{"formula": "Rb2SBr6", "sg": "Fm-3m, no. 225", "xc": "HSE06", "computed lowest direct band-gap energy E_dir [eV]": 2.610}
{"formula": "cubic SrTl(110)/cubic GaAs(110) interface", "xc": "r2SCAN+rVV10", "shortest nearest-neighbor distance across the interface [angstrom]": 3.11, "interface dipole barrier [eV]": -1.42}
{"formula": "ZrBi2CaO6", "sg": "R3, no. 146", "case": "positive charge carriers (holes)", "xc": "HSE06+SOC", "remark": "The holes are so heavy that they may hop rather than move in bands, which the calculation assumes", "S at carrier concentration 1e+18 cm⁻³ and T = 900 K [uV/K]": 837, "S at carrier concentration 1e+19 cm⁻³ and T = 900 K [uV/K]": 638, "S at carrier concentration 1e+20 cm⁻³ and T = 900 K [uV/K]": 440, "S at carrier concentration 1e+21 cm⁻³ and T = 900 K [uV/K]": 242}
{"formula": "WV", "sg": "P21/m, no. 11", "xc": "r²SCAN", "density of electronic states at ε_F [per eV per atom]": 0.90}
{"formula": "ReZr8(010) slab", "sg": "C2/m, no. 12", "xc": "r²SCAN", "work function Φ [eV]": 3.96}
{"formula": "Nb3LiO8", "sg": "C2/c, no. 15", "case": "at 300 K", "xc": "r²SCAN", "phonon frequency at which cumulative κ_lat reaches 50% of the total [1/cm]": 61, "phonon frequency at which cumulative κ_lat reaches 90% of the total [1/cm]": 227}
{"formula": "CaAgGa", "sg": "P-6m2", "xc": "r²SCAN", "absorption cross section per unit volume of a small sphere in water from 400 to 700 nm [μm²/μm³]": 27, "absorption cross section per unit volume of a small sphere in water from 700 to 1350 nm [μm²/μm³]": 6.7}
{"formula": "Sc6AuAs2Se3", "sg": "C2/m", "xc": "r²SCAN", "L* value": 62, "CIE a*": 0.00, "b*": -2, "CIE 1976 a,b chroma": 2}
{"formula": "RhFeNi2O6", "sg": "R3, no. 146", "xc": "r2SCAN+U", "magnetic moment per atom [Bohr magnetons per atom]": 0.70}
{"formula": "PtPd5La6", "sg": "Immm, no. 71", "xc": "r²SCAN", "ρ × λ (worst axis) [×10⁻¹⁶ Ω m²]": 12.6}
{"formula": "Pd4MgCa2As3", "sg": "P-4m2, no. 115", "xc": "r²SCAN", "absorptive part of the interband relative permittivity at 0.5 eV": 61, "absorptive part of the interband relative permittivity at 0.75 eV": 50, "absorptive part of the interband relative permittivity at 1 eV": 21, "absorptive part of the interband relative permittivity at 1.25 eV": 16, "absorptive part of the interband relative permittivity at 1.5 eV": 15, "absorptive part of the interband relative permittivity at 2 eV": 8.4}
{"formula": "Co3FeCe4Si4(001) slab", "sg": "P-42m, no. 111", "xc": "RPBE", "remark": "on (001), next to Ce and Si", "RPBE energy barrier for dissociative chemisorption of N2(g) [eV]": 0.13, "RPBE activation energy for N2* dissociation [eV]": 0.74, "RPBE transition-state energy for N2 dissociation [eV]": 0.13, "dissociative chemisorption energy of N2 with fragments on neighbouring sites at the RPBE level [eV]": -2.23}
{"formula": "HfZr3Ru4", "sg": "Pmmm", "xc": "r²SCAN", "computed electronic band gap [eV]": 0.00}
{"formula": "PmBr2F", "sg": "R3m, no. 160", "xc": "r2SCAN+rVV10", "remark": "4f levels left out", "energy above hull (E_hull) [meV atom⁻¹]": 0.0, "ρ [g/cm^3]": 5.34}
{"formula": "CdCeCsSe3", "sg": "Cmcm, no. 63", "case": "at 300 K", "xc": "r2SCAN+rVV10", "phonon frequency at which cumulative κ_lat reaches 50% of the total [1/cm]": 39, "phonon frequency at which cumulative κ_lat reaches 90% of the total [1/cm]": 111}
{"formula": "BaMg2(PO4)2", "sg": "R-3", "case": "at 300 K", "xc": "r²SCAN", "κ_lat [W/m·K]": 4.7, "lattice thermal conductivity κ_l in the absence of isotopic disorder [W/m·K]": 4.7, "κ_L at 100 nm grain size [W/m·K]": 3.8, "lattice thermal diffusivity (D_lat) [mm²/s]": 2.0, "isochoric heat capacity per unit volume [MJ/(m³ K)]": 2.28, "heat-capacity-weighted anharmonic linewidth-to-frequency ratio in percent": 1.9}
{"formula": "AuRh6Sc5", "sg": "Immm, no. 71", "xc": "r²SCAN", "computed energy gap including spin-orbit interaction [eV]": 0.00}
{"formula": "Er2SmCs3Se6", "sg": "C2/m, no. 12", "xc": "r2SCAN+rVV10 shifted to the HSE06 gap", "static index of refraction (electronic only)": 2.29, "high-frequency dielectric constant": 5.22, "optical constant n at 589 nm": 2.43, "long-wavelength Δn": 0.071, "Δn at 589 nm": 0.100, "Abbe number V_d": 11}
{"formula": "Y4RuIn", "sg": "F-43m", "xc": "r²SCAN", "ΔE_f [eV/atom]": -0.43}
{"formula": "CrCa2P3", "sg": "P-1, no. 2", "case": "-1% biaxial strain in the (001) plane", "xc": "r²SCAN", "lattice parameter along the a axis [angstrom]": 6.003, "cell parameter along the b axis [angstrom]": 6.146, "c-axis length [angstrom]": 7.512, "ρ [g/cm^3]": 3.084, "avg. NN distance r_NN [angstrom]": 2.412, "shortest center-to-vertex distance in the Cr coordination polyhedron [angstrom]": 2.179}
{"formula": "VTlLiI6", "sg": "C2, no. 5", "xc": "HSE06", "max abs(m) in V atomic spheres [μ_B]": 1.97}
{"formula": "In(001) contact to single-layer PtS2", "xc": "r2SCAN+rVV10", "unrelaxed W_sep [J/m²]": 0.552, "interfacial separation d_int [angstrom]": 2.839, "contact work function [eV]": 4.019}
{"formula": "RuSnSbO6", "sg": "P42nm, no. 102", "xc": "r²SCAN", "magnetic moment per atom [Bohr magnetons per atom]": 0.00}
{"formula": "chalcopyrite MgGeSb2", "case": "electrons as charge carriers", "xc": "HSE06+SOC", "largest ratio of power factor to scattering time at 300 K with a thermopower of at least 100 μV/K in magnitude [×10¹⁰ W/(m K² s)]": 19}
{"formula": "HgAg2GeS4", "sg": "I-42m, no. 121", "xc": "HSE06", "ΔE_f [eV/atom]": -0.31}
{"formula": "NaPrTiO4", "sg": "P4/nmm", "xc": "r²SCAN", "EFG tensor eigenvalue V_zz for Na [×10²¹ V/m²]": -0.46, "electric field gradient asymmetry η at the sodium nucleus": 0.00, "Na quadrupolar coupling constant C_Q (absolute value) [MHz]": 1.15, "highest pure quadrupole resonance frequency of sodium [MHz]": 0.577, "EFG tensor eigenvalue V_zz for Ti [×10²¹ V/m²]": 2.44, "electric field gradient asymmetry η at the titanium nucleus": 0.00}
{"formula": "InMg3Ca6", "sg": "P21/m, no. 11", "xc": "r²SCAN", "computed electronic band gap [eV]": 0.00}
{"formula": "Li3Y2PaTe6", "sg": "C2/m", "xc": "r2SCAN+rVV10", "largest spin magnetic moment in an atom-centered sphere [μ_B]": 1.31}
{"formula": "Ru2VZr", "sg": "P4/mmm, no. 123", "xc": "SCAN+rVV10", "mean atomic volume [A^3/atom]": 15.1}
{"formula": "6H-SiC(000-1)/PtIn2 interface", "xc": "r2SCAN with HSE06 band edges", "remark": "this method failed its lab check", "n-type barrier height [eV]": 1.12, "p-type barrier height [eV]": 1.79}
{"formula": "Ti4Ta4CrMo", "sg": "P-1", "xc": "SOGGA11", "electronic DOS in a window of about ±0.2 eV centered on the Fermi energy [states/eV per atom]": 1.352}
{"formula": "Na3Ac2PuTe6", "sg": "C2/m", "xc": "r2SCAN+rVV10", "energy above hull (E_hull) [meV atom⁻¹]": 5, "E_coh [eV/atom]": 4.03, "ρ [g/cm^3]": 6.05, "DFT+SOC formation energy [eV/atom]": -1.537}